{"compound": "Mg₃Cu₂In", "space_group": "P4/mmm", "method": "HSE12", "volume of the conventional unit cell [Å³]": 108.7, "number of atoms in the cell": 6}
{"compound": "MnAu₂Al", "space_group": "Pmmm", "method": "MACE-MPA-0 (machine-learned potential)", "remark": "doubtful: it relaxed to a cell whose proportions differ from the given one's by over 8%", "volume of the conventional unit cell [Å³]": 65.62, "number of atoms in the cell": 4}